* Mn11GaGe11BO36 [P1, No. 1]: DFT-HSE06 average volume per atom 11.6 Å³ per atom
* LiSrAl2 [Cmcm]: r2SCAN+rVV10 average volume per atom 23.6 Å³ per atom
* Ir3Pt [P4/mmm]: HISS average volume per atom 14.1 Å³ per atom
* Pt2SnGeO2 [Pc, No. 7], 2 + 2 superlattice: DFT-HSE06 average volume per atom 14.9 Å³ per atom